{"compound": "MgN₅Zr₄", "space_group": "I4/m, tetragonal", "method": "r²SCAN", "width of the clear window above the lowest plasmon [eV]": 0.66, "width of the hyperbolic range of photon energy [eV]": 0.00, "chroma C*": 50, "lightness L*": 86, "redness a*": -8, "yellowness b*": 50}